Simulation summary

Task: estimate the DFT (r2SCAN) result for amorphous SiLaAlOxNy (Si:La:Al = 59:21:20, O:N = 42:58) (remark: a learned potential made the glass).
Answer: static relative permittivity 12.526

Q: What does DFT (r2SCAN) give for amorphous HfAlYLaOxNy (Hf:Al:Y:La = 43:31:15:11, O:N = 76:24) (remark: a learned potential made the glass)?
A: The static relative permittivity is 18.088.

Q: What does DFT (r2SCAN) give for amorphous SiYSrLaOxNy (Si:Y:Sr:La = 53:24:17:6, O:N = 82:18) (remark: a learned potential made the glass)?
A: The static relative permittivity is 11.703.

Task: estimate the DFT (r2SCAN) result for amorphous Nb66Si21Hf13 oxide (remark: a learned potential made the glass).
Answer: static relative permittivity 15.404

Task: estimate the DFT (r2SCAN) result for amorphous Hf0.42Nb0.18Ta0.1Te0.3O2.14 (remark: a learned potential made the glass).
Answer: static relative permittivity 17.890

Task: estimate the DFT (r2SCAN) result for amorphous Si72Al19B9 oxynitride with 65% N (remark: a learned potential made the glass).
Answer: static relative permittivity 7.349

Task: estimate the DFT (r2SCAN) result for amorphous Ge0.36As0.26Te0.38 (remark: a learned potential made the glass).
Answer: static relative permittivity 25.116

Task: estimate the DFT (r2SCAN) result for amorphous Hf0.55La0.25Ta0.2O1.975 (remark: a learned potential made the glass).
Answer: static relative permittivity 20.653

Q: What does DFT (r2SCAN) give for amorphous Si–C–N–H (51 at.% Si, 21 at.% C, 15 at.% N and 13 at.% H, mass density 2.253 g cm⁻³) (remark: a learned potential made the glass)?
A: The static relative permittivity is 10.770.

Task: estimate the DFT (r2SCAN) result for amorphous Hf0.82Al0.18O1.91 (remark: a learned potential made the glass).
Answer: static relative permittivity 17.522

Q: What does DFT (r2SCAN) give for amorphous Al72Si18Y10 oxide (remark: a learned potential made the glass)?
A: The static relative permittivity is 8.946.